DFT results

Q: What does DFT (PBEsol) give for In₂SrP₂ [#166]?
A: The wavenumber of the lowest-lying optical phonon at the Brillouin zone centre (negative if imaginary) is 62.58 cm-1, the mean linear thermal expansivity at 300 K is 10.37 10⁻⁶/K, the α⊥c(300 K) is 9.344 10⁻⁶/K, the αc at 300 K is 12.41 10⁻⁶/K, the mean Gruneisen parameter ⟨γ⟩ (300 K) is 1.161 and the Cp at 300 K is 118.00 J/(mol K).